r²SCAN shifted to the HSE06 gap run on Nb2Rh2InSb in I-42d finished: calculated offset of the absorption onset above the band gap = 0.32 eV, photon energy at which the direct absorption coefficient reaches 10 μm⁻¹ = 1.75 eV, absorption coefficient at 589 nm from direct transitions = 34 per μm, ideal solar cell efficiency η (thickness L = 0.5 μm, direct absorption) = 23.9 %
r²SCAN+U shifted to the HSE06 gap run on rhombohedral In2AlVO6 in R3 finished: calculated offset of the absorption onset above the band gap = 0.48 eV, photon energy at which the direct absorption coefficient reaches 10 μm⁻¹ = 4.93 eV, absorption coefficient at 589 nm from direct transitions = 0.00 per μm, ideal solar cell efficiency η (thickness L = 0.5 μm, direct absorption) = 3.1 %
r²SCAN+rVV10 shifted to the HSE06 gap run on hexagonal K3TeS2 in P-62m finished: calculated offset of the absorption onset above the band gap = 1.56 eV, photon energy at which the direct absorption coefficient reaches 10 μm⁻¹ = 2.69 eV, absorption coefficient at 589 nm from direct transitions = 0.089 per μm, ideal solar cell efficiency η (thickness L = 0.5 μm, direct absorption) = 4.4 %
r²SCAN shifted to the HSE06 gap run on body-centered tetragonal NbO2 in I41/a finished: calculated offset of the absorption onset above the band gap = 0.21 eV, photon energy at which the direct absorption coefficient reaches 10 μm⁻¹ = 1.83 eV, absorption coefficient at 589 nm from direct transitions = 27 per μm, ideal solar cell efficiency η (thickness L = 0.5 μm, direct absorption) = 24.8 %
r²SCAN+rVV10 shifted to the HSE06 gap run on orthorhombic GeAsSe in Pnna finished: calculated offset of the absorption onset above the band gap = 0.16 eV, photon energy at which the direct absorption coefficient reaches 10 μm⁻¹ = 2.59 eV, absorption coefficient at 589 nm from direct transitions = 0.00 per μm, ideal solar cell efficiency η (thickness L = 0.5 μm, direct absorption) = 13.1 %
r²SCAN+rVV10 shifted to the HSE06 gap run on CoInTiTe3 in P21/m finished: calculated offset of the absorption onset above the band gap = 0.14 eV, photon energy at which the direct absorption coefficient reaches 10 μm⁻¹ = 0.57 eV, absorption coefficient at 589 nm from direct transitions = 45 per μm, ideal solar cell efficiency η (thickness L = 0.5 μm, direct absorption) = 4.2 %
r²SCAN shifted to the HSE06 gap run on rhombohedral Ag8SeF6 in R-3 finished: calculated offset of the absorption onset above the band gap = 0.19 eV, photon energy at which the direct absorption coefficient reaches 10 μm⁻¹ = 2.51 eV, absorption coefficient at 589 nm from direct transitions = 8.2 per μm, ideal solar cell efficiency η (thickness L = 0.5 μm, direct absorption) = 23.4 %
r²SCAN+U+rVV10 shifted to the HSE06 gap run on InCrBr3 in P21/c finished: calculated offset of the absorption onset above the band gap = 0.02 eV, photon energy at which the direct absorption coefficient reaches 10 μm⁻¹ = 4.16 eV, absorption coefficient at 589 nm from direct transitions = 0.00 per μm, ideal solar cell efficiency η (thickness L = 0.5 μm, direct absorption) = 12.7 %